Formula	Space group	Case	Method	Remark	Change in total cell magnetization due to one vacancy [μB]
Mo$_5$O$_8$Sr	P2$_1$/c	neutral molybdenum vacancy	r2SCAN	-	0.00
K6MnTe4	P63mc	neutral Te vacancy	r²SCAN+rVV10	-	0.00
MnO$_6$SbSr$_2$	I4/m	neutral manganese vacancy	r²SCAN+U	-	-7
delafossite YCuO2	R-3m	neutral O vacancy	r2SCAN	-	0.00
PbSm₂ZrO₇	P2/c, monoclinic	neutral oxygen vacancy	r2SCAN	4f moments left out	0.00
β-CaO$_6$P$_2$	-	neutral oxygen vacancy	r2SCAN	-	0.00
LaCu3V4O12	Im-3	neutral O vacancy	r2SCAN	-	2
Ca2Cd2As2S	R-3m	neutral S vacancy	r²SCAN+rVV10	-	0.00